DFT results

| compound | space group | theory | result |
|---|---|---|---|
| Ag1 F6 Ru1 Tl1 | C2, #5 | r2SCAN | convex hull distance ΔE_hull 29 meV atom⁻¹; cohesive energy 3.68 eV per atom; volumetric mass density 5.37 g/cm³; ΔH_f (incl. SOC) -1.817 eV per atom |
| As1 Ba2 I1 | R-3m, #166 | r2SCAN+rVV10 | convex hull distance ΔE_hull 0.0 meV atom⁻¹; cohesive energy 4.00 eV per atom; volumetric mass density 4.80 g/cm³; ΔH_f (incl. SOC) -1.750 eV per atom |
| F1 K2 S2 V1 | P-3m1, #164 | r2SCAN | convex hull distance ΔE_hull 34 meV atom⁻¹; cohesive energy 4.05 eV per atom; volumetric mass density 2.92 g/cm³ |
| Cl4 Cs2 I2 Pa1 | I4/mmm, #139 | r2SCAN+rVV10 | convex hull distance ΔE_hull 19 meV atom⁻¹; cohesive energy 3.95 eV per atom; volumetric mass density 4.35 g/cm³; ΔH_f (incl. SOC) -2.103 eV per atom |
| Cu1 Li1 O12 P4 | Cc, #9 | r2SCAN | convex hull distance ΔE_hull 47 meV atom⁻¹; cohesive energy 4.99 eV per atom; volumetric mass density 2.86 g/cm³ |
| MnFe3(PO4)4 | Pmn21 | r2SCAN+U | convex hull distance ΔE_hull 7 meV atom⁻¹; volumetric mass density 3.64 g/cm³ |
| Br4 Cd1 Tl2 | Pbam, #55 | r2SCAN+rVV10 | convex hull distance ΔE_hull 25 meV atom⁻¹; cohesive energy 2.70 eV per atom; volumetric mass density 6.20 g/cm³; ΔH_f (incl. SOC) -0.936 eV per atom |
| Cs3 P1 S7 Sn1 | P-1, #2 | r2SCAN+rVV10 | convex hull distance ΔE_hull 0.0 meV atom⁻¹; cohesive energy 3.54 eV per atom; volumetric mass density 3.45 g/cm³; ΔH_f (incl. SOC) -0.970 eV per atom |
| Ag1 Pu2 S4 | Fd-3m, #227 | r2SCAN+rVV10 | convex hull distance ΔE_hull 71 meV atom⁻¹; cohesive energy 4.78 eV per atom; volumetric mass density 6.66 g/cm³; ΔH_f (incl. SOC) -1.523 eV per atom |
| Ca4 Mn1 O5 | I4/m, #87 | r2SCAN+U | convex hull distance ΔE_hull 16 meV atom⁻¹; volumetric mass density 3.72 g/cm³ |
| Ac1 Ca2 Cu1 S4 | Cmcm, #63 | r2SCAN | convex hull distance ΔE_hull 16 meV atom⁻¹; cohesive energy 4.99 eV per atom; volumetric mass density 4.56 g/cm³; ΔH_f (incl. SOC) -2.065 eV per atom |
| Ca1 Fe1 Nb1 O6 Sr1 | F-43m, #216 | r2SCAN+U | convex hull distance ΔE_hull 59 meV atom⁻¹; volumetric mass density 5.00 g/cm³ |